DFT results

SrTiN2 (P4/nmm) by HSE06+D3 → unit cell volume (Z = 2) 110.9 Å³